Calculated properties

We ran r2SCAN on yavapaiite-type BaTi(PO₄)₂ and found that its volume of the unit cell is 333.1 Å³ and its number of formula units Z is 2.

When altaite (lead(II) telluride) is calculated with PW91, the volume of the unit cell (Z = 4) is 280.6 Å³ and the volume per atom is 35.08 Å³.

When Ga₂Sn₂O₆(N₂O₂) (space group No. 58) is calculated with r²SCAN+rVV10, the volume of the unit cell is 368.2 Å³, the number of atoms in the cell is 28 and the volume per atom is 13.15 Å³.

We ran r2SCAN on thallium(I) tungstate (space group No. 164) and found that its volume of the unit cell (14 atoms) is 280.0 Å³ and its volume per atom is 20.00 Å³.

When NiAs-type magnesium selenide is calculated with PBEsol, the volume of the unit cell is 81.24 Å³ and the number of formula units Z is 2.

We ran r²SCAN+rVV10 on La₂In₃Bi₃ (space group No. 47) and found that its volume of the unit cell (8 atoms) is 231.0 Å³ and its volume per atom is 28.88 Å³.

We ran r²SCAN+rVV10 on ZrWS₃Se (space group No. 6) and found that its volume of the unit cell is 123.6 Å³, its number of formula units Z is 1 and its volume per atom is 20.61 Å³.

We ran EAM (force field) on TaMoNiAl (space group No. 216) and found that its volume of the unit cell (16 atoms) is 250.9 Å³ and its volume per atom is 15.68 Å³.

When chalcopyrite CuBS₂ is calculated with PET-OMAD-S (machine-learned potential), the volume of the unit cell is 220.0 Å³ and the number of atoms in the cell is 16.

When Ni₃Fe (space group No. 225) is calculated with PBE, the volume of the unit cell (16 atoms) is 179.5 Å³.

When Zr₂RhAl₃ (space group No. 194) is calculated with r2SCAN, the volume of the unit cell is 205.3 Å³, the number of formula units Z is 2 and the volume per atom is 17.11 Å³.

We ran PBEsol on nickel trialuminide (space group No. 166) and found that its volume of the unit cell (hexagonal axes, 12 atoms) is 170.0 Å³.

We ran r2SCAN on AgGa₇ (space group No. 225) and found that its volume of the unit cell (32 atoms) is 562.6 Å³ and its volume per atom is 17.58 Å³.

We ran PBEsol on Ta3AlC2 (space group P63/mmc) and found that its volume of the unit cell (12 atoms) is 157.0 Å³.

We ran r2SCAN on BaTiO3 (space group Amm2) and found that its volume of the unit cell (10 atoms) is 129.8 Å³.

We ran PBE on NaLiTa₂O₆ (space group No. 155) and found that its volume of the unit cell (hexagonal axes) is 345.3 Å³, its number of formula units Z is 3 and its volume per atom is 11.51 Å³.

When Mn₄GaAl (space group No. 65) is calculated with PBEsol, the volume of the unit cell is 134.9 Å³ and the number of formula units Z is 2.

When Mg₃ScB₈ (space group No. 191) is calculated with PBEsol, the volume of the unit cell (Z = 1) is 114.5 Å³ and the volume per atom is 9.545 Å³.

When tritin octafluoride (space group No. 14) is calculated with r²SCAN+rVV10, the volume of the unit cell is 330.0 Å³, the number of atoms in the cell is 22 and the volume per atom is 15.00 Å³.

We ran PBEsol on Ga₃P₂N (space group No. 156) and found that its volume of the unit cell (6 atoms) is 102.6 Å³.

When BaMg₉Pd₃ (space group No. 12) is calculated with r2SCAN, the volume of the unit cell (26 atoms) is 556.7 Å³.

When Ca₂CrWO₈ (space group No. 119) is calculated with SevenNet-0 (machine-learned potential), the volume of the unit cell (Z = 2) is 362.3 Å³.

We ran r²SCAN+U on dicesium plutonium hexachloride (space group No. 225) and found that its volume of the unit cell is 1220 Å³ and its number of formula units Z is 4.

When calcite-type strontium carbonate is calculated with r2SCAN, the volume of the unit cell (hexagonal axes, 30 atoms) is 434.0 Å³.

When NaAu4Cd2 (space group I4/mmm) is calculated with r2SCAN, the volume of the unit cell (Z = 2) is 279.4 Å³ and the volume per atom is 19.96 Å³.

We ran r2SCAN on LaNiH₇ (space group No. 194) and found that its volume of the unit cell is 130.1 Å³ and its number of atoms in the cell is 18.

When KCuPdS₃ (space group No. 12) is calculated with r2SCAN, the volume of the unit cell is 652.8 Å³, the number of atoms in the cell is 24 and the volume per atom is 27.20 Å³.

When gallium(III) antimonide is calculated with r2SCAN, the volume of the unit cell is 229.5 Å³, the number of formula units Z is 4 and the volume per atom is 28.69 Å³.

We ran r2SCAN on Ga₄AsBi₃ (space group No. 215) and found that its volume of the unit cell (8 atoms) is 236.1 Å³.

We ran PBEsol on Hg₃SeTe₂ (space group No. 156) and found that its volume of the unit cell is 195.8 Å³, its number of formula units Z is 1 and its volume per atom is 32.63 Å³.

We ran r²SCAN+rVV10 on AgZnInSe₃ (space group No. 8) and found that its volume of the unit cell is 309.1 Å³, its number of atoms in the cell is 12 and its volume per atom is 25.76 Å³.

We ran LDA on fluorite-type LaH2 (space group Fm-3m) and found that its volume of the unit cell (12 atoms) is 171.4 Å³ and its volume per atom is 14.28 Å³.